Calculated properties

BaRhIrGa2 in P4/nmm
functional: DFT-r2SCAN
R(450 nm): 57 %
R(550 nm): 55 %
R(633 nm): 54 %
R(650 nm): 55 %

MnTaTe in F-43m
functional: DFT-r2SCAN
total magnetic moment per atom: 0.0 Bohr magnetons per atom